DFT results

GaIn<sub>2</sub>As<sub>3</sub> [Imm2] was studied in PBEsol, where its unit cell volume (Z = 2) equals 315.5 Å³.

Al<sub>4</sub>NPSb<sub>2</sub> [R3m] was studied in PBE, where its unit cell volume (hexagonal axes) equals 538.3 Å³, its number of formula units Z equals 3 and its volume per atom equals 22.43 Å³.

SnRbCsCl<sub>6</sub> [F-43m] was studied in PBEsol, where its unit cell volume equals 1069 Å³, its number of atoms in the cell equals 36 and its volume per atom equals 29.69 Å³.

Ag2BiO4 [I41/a] was studied in r2SCAN, where its unit cell volume equals 372.1 Å³ and its number of atoms in the cell equals 28.

Within r²SCAN+rVV10, ArOs2O6 [Fd-3m] is found to have a unit cell volume (Z = 8) of 1021 Å³.

Within PBE+U, WMoO6 [P21] is found to have a unit cell volume of 231.0 Å³ and a number of formula units Z of 2.

Within r2SCAN, Fe<sub>3</sub>Yb<sub>2</sub>O<sub>7</sub> [P6<sub>3</sub>/mmc] is found to have a unit cell volume (24 atoms) of 293.5 Å³ and a volume per atom of 12.23 Å³.

Within PBEsol, MgCu2-type Al<sub>2</sub>Gd is found to have a unit cell volume of 480.3 Å³, a number of atoms in the cell of 24 and a volume per atom of 20.01 Å³.